TlV2(P2O7)2 (P-1); r2SCAN+U shifted to the HSE06 gap; calculated onset above band gap: 0.15 eV; onset of direct absorption at 10 per μm: 1.92 eV; direct absorption at 589 nm: 6.3 per μm; efficiency of an ideal solar cell 0.5 μm thick by direct absorption: 21.7 %
Ba5Si8O21 (C2/c); HSE06 hybrid DFT; calculated band gap: 6.3 eV